DFT results

r²SCAN+U+rVV10 predicts that trigonal Tl3Cu2NiBr9 [P-3m1] has a unit cell volume (Z = 1) of 391.4 Å³ and a volume per atom of 26.09 Å³.